Calculated properties

Task: estimate the r2SCAN+rVV10 result for trigonal RbSrLaBr6 in P-31c.
Answer: V/N 40.6 A^3/atom

Task: estimate the r²SCAN result for Pd in R-3m.
Answer: second-order elastic constant C11 281 GPa, second-order elastic constant C12 146 GPa, second-order elastic constant C13 129 GPa, second-order elastic constant C33 282 GPa, second-order elastic constant C44 38.1 GPa and second-order elastic constant C14 4.0 GPa

Q: What does r²SCAN give for monoclinic K4In2Si8O21 in P2_1/c?
A: The conduction-band effective mass is 0.54 mₑ.

Task: estimate the r²SCAN result for rhombohedral La2Ru3Ge in R-3m.
Answer: V/N 18.9 A^3/atom

Task: estimate the r²SCAN result for Na2In3Br5 in C2/m.
Answer: hole conductivity effective mass (directional harmonic mean) 1.169 mₑ

Task: estimate the EAM (force field) result for hexagonal TaAu3 in P-6m2.
Answer: V/N 17.5 A^3/atom

Task: estimate the HSE06 result for PtRuO4 in Cmmm.
Answer: calculated Eg (direct) 1.76 eV

Task: estimate the HSE06 result for trigonal AgLi2IrH6 in P-3m1 (biaxial ε∥ = -0.5%, (0001) plane).
Answer: V/N 10.7 A^3/atom